{"compound": "MgTaNi2", "space_group": "P4/mmm, tetragonal", "method": "OFR2", "unit-cell volume (Z = 1) [Å³]": 58.32}
{"compound": "Y5GeSe4", "space_group": "I4/m, tetragonal", "method": "DFT (r2SCAN)", "unit-cell volume [Å³]": 486.4, "number of atoms in the cell": 20}
{"compound": "Si2N2O", "space_group": "Cmc2_1, orthorhombic", "method": "DFT (r2SCAN)", "unit-cell volume [Å³]": 237.4, "number of formula units Z": 4}
{"compound": "Cu2S3", "space_group": "Fdd2, orthorhombic", "method": "DFT-PBEsol", "unit-cell volume [Å³]": 697.3, "number of formula units Z": 8}
{"compound": "Y3AlSb4", "space_group": "Pnma", "method": "r²SCAN+rVV10", "unit-cell volume [Å³]": 926.4, "number of formula units Z": 4}
{"compound": "Rh2PdInB", "space_group": "P4/mmm, tetragonal", "method": "DFT (r2SCAN)", "unit-cell volume [Å³]": 70.55, "number of formula units Z": 1, "volume per atom [Å³]": 14.11}
{"compound": "Rb2ZrClI4Br", "space_group": "I4mm, tetragonal", "method": "r²SCAN+rVV10+SOC", "unit-cell volume [Å³]": 691.4, "number of atoms in the cell": 18, "volume per atom [Å³]": 38.41}
{"compound": "CuMgP2O7", "space_group": "P-1, triclinic", "method": "r²SCAN+U+rVV10", "unit-cell volume [Å³]": 233.2, "number of atoms in the cell": 22}
{"compound": "Cs2Ca2AsBi", "space_group": "P4mm", "method": "PET-OMAD-S (machine-learned potential)", "unit-cell volume [Å³]": 237.6, "number of formula units Z": 1}
{"compound": "SnSi7GeC", "space_group": "Cm, monoclinic", "method": "MACE-MPA-0 (machine-learned potential)", "unit-cell volume (Z = 2) [Å³]": 394.1}
{"compound": "La3FeN5", "space_group": "I4/mcm, tetragonal", "method": "DFT (r2SCAN)", "unit-cell volume [Å³]": 527.8, "number of formula units Z": 4}
{"compound": "SnZnO2", "space_group": "Pm", "method": "MACE-MPA-0 (machine-learned potential)", "unit-cell volume [Å³]": 180.4, "number of atoms in the cell": 12, "volume per atom [Å³]": 15.04}
{"compound": "MgBe4CN2", "space_group": "R-3m, rhombohedral", "method": "DFT (r2SCAN)", "unit-cell volume (hexagonal axes) [Å³]": 174.5, "number of formula units Z": 3}
{"compound": "ScZrInN", "space_group": "P-6m2", "method": "DFT (r2SCAN)", "unit-cell volume (Z = 2) [Å³]": 138.5}
{"compound": "ZnBe2Se3", "space_group": "R3m, rhombohedral", "method": "r²SCAN+rVV10", "unit-cell volume (hexagonal axes, 18 atoms) [Å³]": 338.8, "volume per atom [Å³]": 18.82}
{"compound": "delafossite PdCoO2", "space_group": "R-3m", "method": "DFT-PBEsol", "unit-cell volume (hexagonal axes, Z = 3) [Å³]": 121.1, "volume per atom [Å³]": 10.09}
{"compound": "trigonal YOF", "method": "r²SCAN+rVV10", "unit-cell volume (hexagonal axes, Z = 6) [Å³]": 233.8, "volume per atom [Å³]": 12.99}
{"compound": "Y2AlO3Cl3", "space_group": "C2/m, monoclinic", "method": "r²SCAN+D4", "unit-cell volume [Å³]": 646.2, "number of formula units Z": 4}
{"compound": "CdZn3Se4", "space_group": "R3m, rhombohedral", "method": "PET-OMAD-S (machine-learned potential)", "unit-cell volume (hexagonal axes, 24 atoms) [Å³]": 570.0, "volume per atom [Å³]": 23.75}
{"compound": "SrCaTi2O6", "space_group": "Fm-3m, cubic", "method": "PET-OMat-S+D3(BJ) (machine-learned potential)", "unit-cell volume [Å³]": 470.8, "number of atoms in the cell": 40}
{"compound": "SnAsSe", "space_group": "Pnna", "method": "r²SCAN+rVV10", "unit-cell volume (24 atoms) [Å³]": 701.4}
{"compound": "Hf2Sn2S3Se5", "space_group": "Cm, monoclinic", "method": "r²SCAN+D3(BJ)", "unit-cell volume [Å³]": 594.9, "number of formula units Z": 2, "volume per atom [Å³]": 24.79}
{"compound": "Zr3STe5", "space_group": "P3m1", "method": "r²SCAN+D3(BJ)", "unit-cell volume (Z = 1) [Å³]": 264.9}
{"compound": "GdNi7O12", "space_group": "Im-3", "method": "DFT (r2SCAN)", "unit-cell volume (Z = 2) [Å³]": 367.2}
{"compound": "Ru3PtCu2Al6", "space_group": "I4mm", "method": "HISS", "unit-cell volume [Å³]": 314.9, "number of atoms in the cell": 24}
{"compound": "Cd4CoCu3", "space_group": "P4/mmm", "method": "PET-OMat-S (machine-learned potential)", "unit-cell volume [Å³]": 128.6, "number of formula units Z": 1}
{"compound": "Ru2AlSi2", "space_group": "P4/mmm, tetragonal", "method": "DFT (r2SCAN)", "unit-cell volume [Å³]": 69.80, "number of formula units Z": 1}
{"compound": "MgCd4Te5", "space_group": "R3m", "method": "DFT-PBEsol", "unit-cell volume (hexagonal axes) [Å³]": 1020, "number of formula units Z": 3, "volume per atom [Å³]": 34.00}
{"compound": "IrSnTe4", "space_group": "P2/m, monoclinic", "method": "HSE06+D3(BJ)", "unit-cell volume (Z = 1) [Å³]": 152.0}
{"compound": "PtSi2", "space_group": "Pnnm", "method": "PET-MAD-S 1.6 (machine-learned potential)", "unit-cell volume (6 atoms) [Å³]": 95.86}
{"compound": "Pb2SeTe", "space_group": "R-3m, rhombohedral", "method": "hybrid DFT (HSE06)", "unit-cell volume (hexagonal axes, 24 atoms) [Å³]": 765.3, "volume per atom [Å³]": 31.89}
{"compound": "Tl12Si5O16", "space_group": "I23", "method": "DFT (r2SCAN)", "unit-cell volume [Å³]": 1353, "number of atoms in the cell": 66, "volume per atom [Å³]": 20.50}